Computed values

Task: estimate the r2SCAN+rVV10 result for K₁₁In(PO₄)₄ [P1, no. 1].
Answer: unit cell volume (Z = 1) 527.7 Å³ and volume per atom 16.49 Å³

Task: estimate the r2SCAN+U result for CaMn₃B₈O₁₆ [P1, no. 1].
Answer: unit cell volume 239.7 Å³ and number of formula units Z 1